Computed values

Formula & Symmetry & Theory & Volume of the unit cell [Å³] & Number of formula units Z \\
\hline
Cu₃CoAl₂O₆ & P6₃/mcm, #193 & r2SCAN+U & 237.4 & 2 \\